Crystal	Space group	Case	Theory	Result
CaIn2O4	Fd-3m	at 300 K	r²SCAN	cutoff frequency for 50% of the phonon heat transport in 100 nm grains 74 1/cm; cutoff frequency for 90% of the phonon heat transport in 100 nm grains 219 1/cm
Ba6AsP3	R3	temperature: 600 K	r2SCAN+rVV10	cutoff frequency for 50% of the phonon heat transport in 100 nm grains 31 1/cm; cutoff frequency for 90% of the phonon heat transport in 100 nm grains 95 1/cm
Ba5SrS6	C2/m	at 600 K	r2SCAN+rVV10	cutoff frequency for 50% of the phonon heat transport in 100 nm grains 48 1/cm; cutoff frequency for 90% of the phonon heat transport in 100 nm grains 105 1/cm
BaMnPF	P4/nmm	temperature: 300 K	r²SCAN	cutoff frequency for 50% of the phonon heat transport in 100 nm grains 75 1/cm; cutoff frequency for 90% of the phonon heat transport in 100 nm grains 186 1/cm
magnesium vanadium oxide Mg3VO4	P2/c	temperature: 600 K	r2SCAN+U	cutoff frequency for 50% of the phonon heat transport in 100 nm grains 174 1/cm; cutoff frequency for 90% of the phonon heat transport in 100 nm grains 347 1/cm
ZnSiP	Cm	temperature: 300 K	r2SCAN+rVV10	cutoff frequency for 50% of the phonon heat transport in 100 nm grains 124 1/cm; cutoff frequency for 90% of the phonon heat transport in 100 nm grains 227 1/cm
barium zinc bismuth oxide Ba2Zn2Bi2O	P6_3/mmc	temperature: 300 K	r2SCAN+rVV10	cutoff frequency for 50% of the phonon heat transport in 100 nm grains 51 1/cm; cutoff frequency for 90% of the phonon heat transport in 100 nm grains 90 1/cm
indium aluminum selenide InAlSe3	Cmc2_1	temperature: 300 K	r2SCAN+rVV10	cutoff frequency for 50% of the phonon heat transport in 100 nm grains 42 1/cm; cutoff frequency for 90% of the phonon heat transport in 100 nm grains 117 1/cm
MgMn2(PO4)2	P-1	temperature: 600 K	r2SCAN+U	cutoff frequency for 50% of the phonon heat transport in 100 nm grains 76 1/cm; cutoff frequency for 90% of the phonon heat transport in 100 nm grains 295 1/cm
silver bismuth ruthenium oxide AgBi2RuO6	R3	temperature: 300 K	r²SCAN	cutoff frequency for 50% of the phonon heat transport in 100 nm grains 36 1/cm; cutoff frequency for 90% of the phonon heat transport in 100 nm grains 248 1/cm
monazite lanthanum phosphate	-	temperature: 300 K	r²SCAN	cutoff frequency for 50% of the phonon heat transport in 100 nm grains 70 1/cm; cutoff frequency for 90% of the phonon heat transport in 100 nm grains 247 1/cm
Ba3Er2Cu2PtO10	C2/m	temperature: 300 K	r²SCAN	cutoff frequency for 50% of the phonon heat transport in 100 nm grains 60 1/cm; cutoff frequency for 90% of the phonon heat transport in 100 nm grains 251 1/cm
half-Heusler ScPdBi	-	temperature: 600 K	r²SCAN	cutoff frequency for 50% of the phonon heat transport in 100 nm grains 53 1/cm; cutoff frequency for 90% of the phonon heat transport in 100 nm grains 93 1/cm
strontium sulfate	P2_1/c	temperature: 300 K	r²SCAN	cutoff frequency for 90% of the phonon heat transport in 100 nm grains 165 1/cm
zinc nickel iron oxide ZnNiFe4O8	R3m	temperature: 600 K	r2SCAN+U	cutoff frequency for 50% of the phonon heat transport in 100 nm grains 90 1/cm; cutoff frequency for 90% of the phonon heat transport in 100 nm grains 291 1/cm
magnesium cobalt fluoride MgCoF6	R-3	temperature: 300 K	r2SCAN+U	cutoff frequency for 50% of the phonon heat transport in 100 nm grains 82 1/cm; cutoff frequency for 90% of the phonon heat transport in 100 nm grains 288 1/cm
ZrCl3	C2/m	at 600 K	r2SCAN+rVV10	cutoff frequency for 50% of the phonon heat transport in 100 nm grains 43 1/cm; cutoff frequency for 90% of the phonon heat transport in 100 nm grains 116 1/cm
Li2NiO2	Immm	at 300 K	r2SCAN+U	cutoff frequency for 50% of the phonon heat transport in 100 nm grains 162 1/cm; cutoff frequency for 90% of the phonon heat transport in 100 nm grains 295 1/cm
potassium scandium tin sulfide K3Sc3SnS8	R-3m	temperature: 600 K	r²SCAN	cutoff frequency for 50% of the phonon heat transport in 100 nm grains 59 1/cm; cutoff frequency for 90% of the phonon heat transport in 100 nm grains 243 1/cm
Ca2PbSi3O9	P-1	temperature: 300 K	r²SCAN	cutoff frequency for 50% of the phonon heat transport in 100 nm grains 58 1/cm; cutoff frequency for 90% of the phonon heat transport in 100 nm grains 296 1/cm
PdGeF6	P-31c	temperature: 600 K	r²SCAN	cutoff frequency for 50% of the phonon heat transport in 100 nm grains 53 1/cm; cutoff frequency for 90% of the phonon heat transport in 100 nm grains 149 1/cm
LaCoSeO6	P312	temperature: 600 K	r2SCAN+U	cutoff frequency for 50% of the phonon heat transport in 100 nm grains 97 1/cm; cutoff frequency for 90% of the phonon heat transport in 100 nm grains 363 1/cm
tetracalcium aluminoferrite	Ima2	temperature: 300 K	r2SCAN+U	cutoff frequency for 50% of the phonon heat transport in 100 nm grains 107 1/cm; cutoff frequency for 90% of the phonon heat transport in 100 nm grains 515 1/cm
SrZnOSe	P6_3mc	temperature: 300 K	r²SCAN	cutoff frequency for 50% of the phonon heat transport in 100 nm grains 75 1/cm; cutoff frequency for 90% of the phonon heat transport in 100 nm grains 152 1/cm
CrMoS4	P-6m2	at 600 K	r2SCAN+rVV10	cutoff frequency for 50% of the phonon heat transport in 100 nm grains 117 1/cm; cutoff frequency for 90% of the phonon heat transport in 100 nm grains 189 1/cm
scandium aluminum tungsten oxide ScAlWO6	P-31c	temperature: 300 K	r²SCAN	cutoff frequency for 50% of the phonon heat transport in 100 nm grains 87 1/cm; cutoff frequency for 90% of the phonon heat transport in 100 nm grains 258 1/cm
rubidium samarium copper selenide RbSm2CuSe4	Cmcm	temperature: 300 K	r2SCAN+rVV10	cutoff frequency for 50% of the phonon heat transport in 100 nm grains 43 1/cm; cutoff frequency for 90% of the phonon heat transport in 100 nm grains 97 1/cm
BaSc2S4	Cmcm	at 600 K	r²SCAN	cutoff frequency for 50% of the phonon heat transport in 100 nm grains 73 1/cm; cutoff frequency for 90% of the phonon heat transport in 100 nm grains 214 1/cm
rubidium terbium sulfide RbTbS2	R-3m	temperature: 300 K	r2SCAN+rVV10	cutoff frequency for 50% of the phonon heat transport in 100 nm grains 65 1/cm; cutoff frequency for 90% of the phonon heat transport in 100 nm grains 118 1/cm
Ba2Co(BO3)2	C2/m	temperature: 300 K	r2SCAN+U	cutoff frequency for 50% of the phonon heat transport in 100 nm grains 67 1/cm; cutoff frequency for 90% of the phonon heat transport in 100 nm grains 242 1/cm
Ba2OTe	P4/nmm	temperature: 600 K	r2SCAN+rVV10	cutoff frequency for 50% of the phonon heat transport in 100 nm grains 50 1/cm; cutoff frequency for 90% of the phonon heat transport in 100 nm grains 135 1/cm
ilmenite-type NiMnO3	R-3	at 600 K	r2SCAN+U	cutoff frequency for 50% of the phonon heat transport in 100 nm grains 124 1/cm; cutoff frequency for 90% of the phonon heat transport in 100 nm grains 258 1/cm